DFT results

Compound & Symmetry & Theory & Remark & Net moment [μB per atom] \\
\hline
BaSrMgTeO$_6$ & F$\bar{4}$3m, no. 216 & DFT (r2SCAN) & - & 0.0 \\
CsCoFeO$_4$ & I$\bar{4}$, no. 82 & r²SCAN+rVV10 & - & 0.0 \\
Li$_3$WAl$_4$ & Im$\bar{3}$m, no. 229 & DFT (r2SCAN) & - & 0.0 \\
ZrVC & P4/nmm & DFT-PBE & - & 0.0 \\
MnNi$_3$H & P6$_3$/mmc, no. 194 & DFT (r2SCAN) & - & 1.1 \\
Ca2SnAsBr5 & P3m1 & r²SCAN+rVV10 & - & 0.0 \\
SrCu$_2$GeSe$_4$ & Ama2, no. 40 & r²SCAN+rVV10 & - & 0.0 \\
IrSbP & P2$_1$2$_1$2, no. 18 & r²SCAN+rVV10 & - & 0.0 \\
MgFeF$_6$ & P$\bar{1}$, no. 2 & r²SCAN+U & - & 0.0 \\
SmMgSn & P4/nmm, no. 129 & DFT (r2SCAN) & 4f moments left out & 0.3 \\
LiH$_5$TeO$_6$ & P2$_1$, no. 4 & r²SCAN+rVV10 & - & 0.0 \\
Rb2LiAlSb2 & P-4m2 & DFT-PBE & - & 0.0 \\
TlBSe$_2$ & C2/m, no. 12 & DFT-PBE & - & 0.0 \\
Ac$_2$CoFeO$_6$ & Fm$\bar{3}$m, no. 225 & r²SCAN+U & - & 0.0 \\
TlMnTe$_2$ & I$\bar{4}$m2, no. 119 & DFT (r2SCAN) & - & 1.0 \\
Pb$_2$O$_3$ & P6$_3$22, no. 182 & DFT (r2SCAN) & - & 0.0 \\
tetragonal KSrTiOsO6 & P4/nmm & r²SCAN+U & - & 0.0 \\
LiPbLaSe$_3$ & Imm2, no. 44 & r²SCAN+rVV10 & - & 0.0 \\
MnSb$_4$ & P$\bar{1}$, no. 2 & DFT (r2SCAN) & - & 0.6 \\
Pd2AuIn4Ga2 & C2/m & DFT (r2SCAN) & - & 0.0 \\
CuZn$_2$AlSe$_4$ & I$\bar{4}$, no. 82 & r²SCAN+rVV10 & - & 0.0 \\
Ag$_2$BaS$_2$ & P$\bar{3}$m1, no. 164 & r²SCAN+rVV10 & - & 0.0 \\
ordered LiIn$_{0.5}$Ga$_{0.5}$Te$_2$ & Pm, no. 6 & HSEsol & - & 0.0 \\
Sr$_3$WO$_6$ & Cc, no. 9 & DFT (r2SCAN) & - & 0.0 \\
BaLaCrTiO$_6$ & F$\bar{4}$3m, no. 216 & r²SCAN+U & - & 0.0 \\
Hf2MoSi2 & P4/mbm & DFT (r2SCAN) & - & 0.0 \\
La$_2$AuRuO$_6$ & Pnnm, no. 58 & DFT (r2SCAN) & - & 0.0 \\
Cs$_2$YInCl$_6$ & Fm$\bar{3}$m, no. 225 & r²SCAN+rVV10 & - & 0.0 \\
NaMn$_2$ScO$_4$ & Cmmm, no. 65 & r²SCAN+U & - & 0.0 \\
K$_4$Li$_2$Y$_3$H$_{10}$ & I4mm, no. 107 & DFT-PBE & - & 0.0 \\
SrMg$_4$P & Cmcm, no. 63 & DFT (r2SCAN) & - & 0.0 \\
ordered ZrTiSb$_{0.5}$As$_{0.5}$ & I4mm, no. 107 & DFT (r2SCAN) & - & 0.0 \\